Computed values

compound  symmetry  functional  minimum distance from Ac to its nearest neighbors [angstrom]  longest Ac–neighbour distance in the first coordination sphere [angstrom]
monoclinic Cs₂Ac₂SeS₃  Pm, monoclinic  r²SCAN  3.014  3.138